Simulation summary

compound  symmetry  case  theory  result
zincblende InAs  F4̄3m  V_As center  HSE06 hybrid DFT  charge-state transition level (+/0) referenced to the VBM 0.43 eV; charge-state transition level (+/0) under the CBM 0.00 eV
Pt₄PdCa₂Si₃  P4̄m2  -  r2SCAN meta-GGA  ρλ product along the least favorable axis 22.8 ×10⁻¹⁶ Ω m²
BiAsSe3  R3m  at 3 GPa  r2SCAN+D3(BJ)  lowest q = 0 optical phonon frequency ν_opt (minus sign if imaginary) 48.51 cm⁻¹
Na2AlBS4  C2  -  DFT (PBEsol)  calculated band gap 3.64 eV